We ran r²SCAN+rVV10 on Rh(111) on Si-ended W5Si3-structured W$_5$Si$_3$(110) and found that its spacing is 1.55 Å.